Computed values

compound	functional	normal stiffness [GPa/nm]	shear stiffness [GPa/nm]	gap between the layers' outermost nuclei [Å]
double-layer MoSe2	r²SCAN+rVV10	70.4	23.6	3.24